When Ga₂CoBa [Cmcm, #63] is calculated with r²SCAN, the magnetic moment is 0.00 μB per atom. We ran HSE on Mn₃CoFe₂ [P2/m, #10] (ε_biax = -1% in the (010) plane) and found that its magnetic moment is 0.00 μB per atom. When MoSrO₃ [P1̄, #2] is calculated with r2SCAN+U, the magnetic moment is 0.00 μB per atom. We ran r²SCAN on Lu17Al6MoO36 [P1] (remark: the magnetic order is undecided) and found that its magnetic moment is 0.05 μB per atom. We ran r²SCAN on Rh₂La₃Ge₄ [C2/m, #12] and found that its magnetic moment is 0.00 μB per atom. When Pd₄Sr₄O₁₁ [Pm, #6] is calculated with r²SCAN, the magnetic moment is 0.00 μB per atom. We ran optPBE-vdW on InAuNi₂ [P4/mmm, #123] (in the unit cell of Pd₂AuIn) and found that its magnetic moment is 0.00 μB per atom. When zincblende MgTe is calculated with HSE06+D3, the magnetic moment is 0.00 μB per atom. We ran r2SCAN+U on Ca2CuRh3O8 [Cm] and found that its magnetic moment is 0.00 μB per atom. We ran r2SCAN+U on CrMn₃O₆ [P1, #1] and found that its magnetic moment is 0.00 μB per atom. When NiIr₇ [Fm3̄m, #225] is calculated with r²SCAN, the magnetic moment is 0.32 μB per atom. We ran rev-vdW-DF2 on MoPt2Se6 [C2/m] and found that its magnetic moment is 0.20 μB per atom. When MgAg₂SiSe₄ [I4̄, #82] is calculated with r²SCAN, the magnetic moment is 0.00 μB per atom. We ran r²SCAN on RuRbCs₂F₆ [Fm3̄m, #225] and found that its magnetic moment is 0.10 μB per atom. When VRb₃Cl₇ [P4/mbm, #127] is calculated with r2SCAN+U+rVV10, the magnetic moment is 0.09 μB per atom. We ran r²SCAN on Al₉Pt₃Sc₂ [C2/c, #15] and found that its magnetic moment is 0.07 μB per atom. We ran GGA-PBEsol on Ni₅Co₂Ru₂ [C2/m, #12] and found that its magnetic moment is 0.51 μB per atom. We ran r2SCANh on LiBaAgTe2 [I-4m2] and found that its magnetic moment is 0.00 μB per atom. When tsumoite (BiTe) is calculated with optB86b-vdW, the magnetic moment is 0.00 μB per atom. When ReK₂BrCl₆ [P1, #1] is calculated with r2SCAN+rVV10, the magnetic moment is 0.00 μB per atom. When quadruple perovskite V₄Cu₃NaO₁₂ is calculated with r²SCAN, the magnetic moment is 0.00 μB per atom. When CsUAgSe3 [Cmcm] is calculated with HSE, the magnetic moment is 0.33 μB per atom. We ran MS-PBEl on VWS3Se [P3m1] (at 8 GPa) and found that its magnetic moment is 0.14 μB per atom. When Fe₆TiGe₄Si₂ [P6/mmm, #191] (uniaxial strain ε = -1.5% along [11̄00]) is calculated with r²SCAN, the magnetic moment is 0.00 μB per atom. We ran r²SCAN on NiIrFeNb [Pmmm, #47] (spin-parallel state) and found that its magnetic moment is 0.45 μB per atom. When K₇CsSi₈ [P4₁22, #91] is calculated with r2SCAN+rVV10, the magnetic moment is 0.00 μB per atom. We ran r2SCAN+rVV10 on Rb2Au2UTe4 [C2/m] and found that its magnetic moment is 0.00 μB per atom. We ran r²SCAN on the Sn₃Co₂RuSc₃(101̄0) surface [P6̄2m, #189] (thickness t = 12.8 Å) and found that its magnetic moment is 0.02 μB per atom. We ran r²SCAN on VTiHf₂O₈ [Pmmm, #47] and found that its magnetic moment is 0.08 μB per atom. When CoAgF₆ [P1̄, #2] is calculated with r2SCAN+U+rVV10, the magnetic moment is 0.00 μB per atom. When MnCdNaCl₅ [C2/c, #15] is calculated with r2SCAN+U+rVV10, the magnetic moment is 0.00 μB per atom. When TiLaSrO₄ [Aem2, #39] is calculated with r2SCAN+U, the magnetic moment is 0.14 μB per atom.